DFT (r2SCAN) run on B1 Be8 Cl3 F16 [Imm2, no. 44] finished: cell volume (Z = 2) = 794.1 Å³, volume per atom = 14.18 Å³
r²SCAN+rVV10+SOC run on Ru2Ni3Al3Si2 [Amm2] finished: cell volume (20 atoms) = 238.1 Å³
DFT (r2SCAN) run on As8 Cd1 Mg3 [C222, no. 21] finished: cell volume (24 atoms) = 587.2 Å³
r²SCAN+U run on Co1 Cs2 O6 Te1 [P-3m1, no. 164] finished: cell volume = 184.0 Å³, number of atoms in the cell = 10, volume per atom = 18.40 Å³
PET-MAD-S 1.6 (machine-learned potential) run on Rb2CdGeSe4 [I-4] finished: cell volume = 516.9 Å³, number of atoms in the cell = 16
PET-OMAD-S (machine-learned potential) run on Sn6Ge2TeSe7 [I4/mmm] finished: cell volume = 822.5 Å³, number of formula units Z = 2, volume per atom = 25.70 Å³
r²SCAN+U run on BaCu4VO(PO4)4 [P4212] finished: cell volume (54 atoms) = 657.2 Å³, volume per atom = 12.17 Å³
hybrid DFT (HSE06) run on In6TaVO8 [Pmm2] finished: cell volume (16 atoms) = 318.3 Å³
DFT-PBEsol run on rock salt ScSe [Fm-3m, no. 225] finished: cell volume (8 atoms) = 157.1 Å³, volume per atom = 19.64 Å³
DFT (r2SCAN) run on Co5 Pt1 [Cm, no. 8] finished: cell volume = 139.3 Å³, number of atoms in the cell = 12
DFT (r2SCAN) run on L12 MnPt3 [Pm-3m] finished: cell volume (Z = 1) = 59.76 Å³
r²SCAN+rVV10 run on Nb1 S3 Te1 Zr1 [P3m1, no. 156] finished: cell volume (6 atoms) = 139.4 Å³
DFT-PBEsol run on Hf3 N1 Sc1 [Cmcm, no. 63] finished: cell volume (Z = 4) = 359.2 Å³
DFT-PBEsol run on Co3 Li2 O8 Sb1 [R-3m, no. 166] finished: cell volume (hexagonal axes) = 407.9 Å³, number of formula units Z = 3, volume per atom = 9.713 Å³
DFT-PBEsol run on La7 Ni16 [I-42m, no. 121] finished: cell volume (Z = 2) = 737.8 Å³
SevenNet-l3i5 (machine-learned potential) run on cubic CaTiO3 finished: cell volume (Z = 1) = 58.78 Å³
DFT (r2SCAN) run on wurtzite BeO finished: cell volume = 27.51 Å³, number of formula units Z = 2
DFT-PBEsol run on Hf5 Sc1 [P-62m, no. 189] finished: cell volume = 130.0 Å³, number of atoms in the cell = 6, volume per atom = 21.66 Å³
DFT (LDA) run on Au1 In1 O2 [P6_3/mmc, no. 194] finished: cell volume = 113.8 Å³, number of formula units Z = 2, volume per atom = 14.23 Å³
DFT (r2SCAN) run on Li3 Na3 Ni2 O6 Zn1 [P31m, no. 157] finished: cell volume (15 atoms) = 158.1 Å³, volume per atom = 10.54 Å³
DFT-PBEsol run on Ni1 P3 W2 [C2/m, no. 12] finished: cell volume (24 atoms) = 329.7 Å³, volume per atom = 13.74 Å³
DFT (r2SCAN) run on O4 Pb3 Sr1 [Cmmm, no. 65] finished: cell volume (16 atoms) = 281.6 Å³, volume per atom = 17.60 Å³
MACE-MPA-0 (machine-learned potential) run on Bi1 Na1 O2 [P6_3/mmc, no. 194] finished: cell volume = 155.0 Å³, number of formula units Z = 2
DFT (r2SCAN) run on O4 Sc1 Ta1 [Cmmm, no. 65] finished: cell volume = 142.4 Å³, number of formula units Z = 2, volume per atom = 11.87 Å³